Computed values

We ran r2SCAN on Ce4CmO10 (space group I4/mmm) and found that its net magnetic moment is 0.00 μB per formula unit.
When BaSc<sub>2</sub>Si<sub>3</sub>O<sub>10</sub> (space group P2<sub>1</sub>/m, No. 11) is calculated with r2SCAN, the vibrational contribution to the free energy at 50 K is 86 meV per atom, the vibrational contribution to the free energy at 100 K is 84 meV per atom, the vibrational contribution to the free energy at 200 K is 77 meV per atom, the vibrational contribution to the free energy at 298 K is 63 meV per atom, the vibrational contribution to the free energy at 600 K is -11 meV per atom and the vibrational contribution to the free energy at 1000 K is -161 meV per atom.
When a sodium-on-antimony antisite in NaBa<sub>4</sub>Sb<sub>3</sub>O<sub>12</sub> (space group Im-3m, No. 229) is calculated with r2SCAN with HSE06 band edges, the (−1/−2) thermodynamic transition level above the valence band edge is 1.42 eV, the (−1/−2) thermodynamic transition level below the conduction band edge is 2.16 eV, the (−2/−3) thermodynamic transition level above the valence band edge is 2.46 eV, the (−2/−3) thermodynamic transition level below the conduction band edge is 1.12 eV, the (−3/−4) thermodynamic transition level above the valence band edge is 2.85 eV and the (−3/−4) thermodynamic transition level below the conduction band edge is 0.73 eV.
When CrV<sub>3</sub>S<sub>8</sub> (space group P-6m2, No. 187) is calculated with r2SCAN+rVV10, the volume is 17.2 Å³ per atom.
When CrNb<sub>2</sub>Te<sub>6</sub> (space group C2/m, No. 12) is calculated with r2SCAN+rVV10, the mean atoms-in-molecules (AIM) charge on Cr is 0.95 e, the mean atoms-in-molecules (AIM) charge on Nb is 1.23 e and the mean atoms-in-molecules (AIM) charge on Te is -0.57 e.
When a Zr<sub>3</sub>TaW<sub>2</sub>TcNiC<sub>4</sub>(110) slab (space group P4mm, No. 99) (non-spin-polarized) is calculated with PBEsol, the surface energy is 2.10 J m⁻².
When Zr<sub>2</sub>S (space group I4/mmm, No. 139) is calculated with a learned potential, on a structure that the potential relaxed and DFT didn't, the volume of the MLFF-optimized structure without DFT optimization is 17.66 Å³ per atom, the energy of formation ΔE<sub>f</sub> from a machine-learned interatomic potential at the geometry optimized with that potential rather than DFT is -0.960 eV/atom and the machine-learned force field energy above the hull of competing phases (MLFF-optimised geometry, not optimised by DFT) is 306 meV per atom.
When lithium on the palladium site in Pd<sub>6</sub>Cu<sub>2</sub>B (space group Fm-3m, No. 225) (1-in-24 replacement) is calculated with HSE06 (remark: doubtful), the ΔE<sub>sub</sub> is -0.31 eV.
We ran r2SCAN on Pt4B (space group I41/amd) and found that its worst-axis resistivity scaling figure of merit ρ<sub>0</sub> × λ is 12.0 ×10⁻¹⁶ Ω m².
We ran r2SCAN+rVV10 on 119Sn Mössbauer spectroscopy of Li<sub>2</sub>SnBr<sub>4</sub> (space group C2/m, No. 12) and found that its isomer shift at Sn nuclei (CaSnO<sub>3</sub> or SnO<sub>2</sub> standard) is 4.27 mm/s, its quadrupolar splitting for Sn is -0.21 mm/s, its electric field gradient V<sub>zz</sub> at Sn is 2.50 ×10²¹ V/m² and its EFG asymmetry parameter η at the Sn site is 0.09.
When BaAgAs (space group P6<sub>3</sub>/mmc, No. 194) is calculated with HSE06 with spin–orbit coupling, the S<sub>a</sub> (undoped, 600 K) is 158 μV/K, the S<sub>a</sub> (undoped, 900 K) is 129 μV/K, the thermoelectric power of the undoped crystal parallel to the c axis at 300 K is -242 μV/K, the thermoelectric power of the undoped crystal parallel to the c axis at 600 K is 62 μV/K and the thermoelectric power of the undoped crystal parallel to the c axis at 900 K is 110 μV/K.
We ran r2SCAN on BaLa<sub>5</sub>In<sub>6</sub> (space group P2/m, No. 10) and found that its shear modulus is 19.2 GPa, its modulus of elasticity in tension is 49.8 GPa, its negative ratio of transverse to axial strain is 0.29, its mass per unit volume is 6.63 g/cm^3, its K is 39.1 GPa and its A^U is 3.0.
We ran r2SCAN on LiVS<sub>2</sub> (space group P-3m1, No. 164) and found that its real permittivity ε′ at 633 nm is 7.8 and its imaginary relative permittivity (2nk) at 633 nm is 2.6.
When Cu<sub>2</sub>CoF<sub>6</sub> (space group C2/m, No. 12) is calculated with r2SCAN+U, the shear modulus is 23.1 GPa, the modulus of elasticity in tension is 62.2 GPa, the negative ratio of transverse to axial strain is 0.35, the mass per unit volume is 4.58 g/cm^3, the K is 60.5 GPa and the A^U is 6.5.
We ran r2SCAN+rVV10 on ScTe<sub>2</sub> (space group C2/m, No. 12) and found that its elastic stiffness C11 is 141 GPa, its elastic stiffness C12 is 37.3 GPa, its elastic stiffness C13 is 28.7 GPa, its elastic stiffness C22 is 93.2 GPa, its elastic stiffness C23 is 40.8 GPa and its elastic stiffness C33 is 114 GPa.
When CrB-type YGe (space group Cmcm, No. 63) (-2.4% axial strain in the [100] direction) is calculated with MS-B86bl, the mean density of states in a window of roughly ±0.2 eV centred on E<sub>F</sub> is 0.519 states/eV per atom, the mean Fermi velocity ⟨v<sub>F</sub>⟩ is 4.519 10⁵ m/s and the uniaxial stress σ (positive in tension) is -2.696 GPa.
We ran r2SCAN on CuV2Se4 (space group C2/m) and found that its formation energy from the elements is -0.66 eV/atom.
When CuAl (space group Pnma) is calculated with r2SCAN (remark: metallic, and in good metals electrons carry most of the heat), the Wiedemann–Franz electronic thermal conductivity at 300 K is 120 W/mK, the bulk/shear modulus ratio is 1.95, the longitudinal elastic wave velocity (v<sub>l</sub>) is 6.07 km/s, the sound velocity v<sub>T</sub> (shear mode) is 3.35 km/s, the v<sub>m</sub> is 3.73 km/s, the θ<sub>Debye</sub> is 469 K and the glass limit of κ<sub>lat</sub> is 1.3 W/mK.
We ran r2SCAN with spin–orbit coupling on electron transport in HgZn<sub>3</sub>O<sub>4</sub> (space group Pmn2<sub>1</sub>, No. 31) (remark: The undoped crystal's own electrons and holes change the coefficient by 10 μV/K or more up to 10¹⁸ per cm³ at 300 K, up to 10¹⁹ at 600 K and up to 10¹⁹ at 900 K, and the second set's often at heavier doping and lower temperature too. Those values hang on the gap, and on giving electrons and holes the same relaxation time. r2SCAN usually makes a gap too narrow. HSE06 gives these bands a gap of 1.22 eV) and found that its Seebeck coefficient at 300 K and a carrier concentration of 1e+18 cm⁻³ is -135 μV/K, its Seebeck coefficient at 300 K and a carrier concentration of 1e+19 cm⁻³ is -63 μV/K and its Seebeck coefficient at 300 K and a carrier concentration of 1e+20 cm⁻³ is -26 μV/K.
We ran r2SCAN on MgZrIrCu (space group F-43m, No. 216) and found that its mean density of states in a window of roughly ±0.2 eV centred on E<sub>F</sub> is 0.605 states/eV per atom and its mean Fermi velocity ⟨v<sub>F</sub>⟩ is 4.472 10⁵ m/s.
When ThSiO4 (space group I41/amd) (at 600 K) is calculated with r2SCAN, the median mean free path of heat-carrying phonons is 38 nm, the median heat-carrier speed is 3.1 km/s and the median heat-carrier lifetime is 11 ps.
We ran r2SCAN+rVV10 on a CuMgInTe<sub>3</sub>(110) slab (space group I-42d, No. 122) and found that its surface energy is 0.46 J m⁻².
When Zr2AuN (space group Cmcm) is calculated with r2SCAN, the volume is 16.0 Å³ per atom.
We ran r2SCAN+rVV10 on Ba<sub>2</sub>SrPt (space group Cmcm, No. 63) and found that its nearest-neighbour bond length d(Sr–Pt) is 3.03 Å and its nearest-neighbour bond length d(Ba–Pt) is 3.30 Å.